Computed values

Task: estimate the r2SCAN+U result for Mn2AcSr3O8 (Amm2, No. 38).
Answer: lattice vibrational entropy at 50 K 21 J/(mol K), lattice vibrational entropy at 100 K 81 J/(mol K), lattice vibrational entropy at 200 K 213 J/(mol K), lattice vibrational entropy at 298 K 321 J/(mol K), lattice vibrational entropy at 600 K 543 J/(mol K) and lattice vibrational entropy at 1000 K 715 J/(mol K)

Q: What does r2SCAN give for Cu2MgF6 (Pnnm)?
A: The lattice vibrational entropy at 50 K is 13.5 J/(mol K), the lattice vibrational entropy at 100 K is 52.2 J/(mol K), the lattice vibrational entropy at 200 K is 137.7 J/(mol K), the lattice vibrational entropy at 298 K is 207.0 J/(mol K), the lattice vibrational entropy at 600 K is 349.2 J/(mol K) and the lattice vibrational entropy at 1000 K is 460.8 J/(mol K).

Task: estimate the r2SCAN result for Bi3O4Cl (C2/c, No. 15).
Answer: lattice vibrational entropy at 50 K 40.8 J/(mol K), lattice vibrational entropy at 100 K 100.0 J/(mol K), lattice vibrational entropy at 200 K 189.6 J/(mol K), lattice vibrational entropy at 298 K 254.4 J/(mol K), lattice vibrational entropy at 600 K 382.4 J/(mol K) and lattice vibrational entropy at 1000 K 481.6 J/(mol K)

Q: What does r2SCAN give for double perovskite IrCaSr2O6?
A: The lattice vibrational entropy at 50 K is 18 J/(mol K), the lattice vibrational entropy at 100 K is 64 J/(mol K), the lattice vibrational entropy at 200 K is 155 J/(mol K), the lattice vibrational entropy at 298 K is 228 J/(mol K), the lattice vibrational entropy at 600 K is 382 J/(mol K) and the lattice vibrational entropy at 1000 K is 505 J/(mol K).